First-principles data

## Y3SnAs4 (Pm-3m, no. 221)
DFT (r2SCAN) results
computed electronic band gap: 0.00 eV

## ordered In0.25Al0.75N (P3m1, no. 156), (0001)-plane biaxial strain: +2.4%, cell clamped out of plane
hybrid DFT (HSE06) results
computed electronic band gap: 2.59 eV

## Ir7Sn (Fm-3m), +2.4% uniaxial strain along [110], other dimensions held
hybrid DFT (HSE06) results
computed electronic band gap: 0.00 eV

## Ga3P2As (P3m1, no. 156), using the Al3P2As cell parameters
DFT (r2SCAN) results
computed electronic band gap: 1.60 eV

## Eu3GaP3 (Cmce, no. 64)
hybrid DFT (HSE06) results
computed electronic band gap: 0.00 eV

## ZrO2 (Pbca, no. 61), using the SnO2 cell parameters
r2SCAN+SOC results
computed electronic band gap: 4.49 eV
observed: unstrained ZrO2 (phase not stated): band gap = 5.8 eV (indirect)

## Cu3Ti4Te8 (P-3m1, no. 164)
DFT (r2SCAN) results
computed electronic band gap: 0.00 eV

## Li2PbZn3O6 (P31m, no. 157)
DD-RSH-CAM with spin-orbit coupling results
computed electronic band gap: 3.42 eV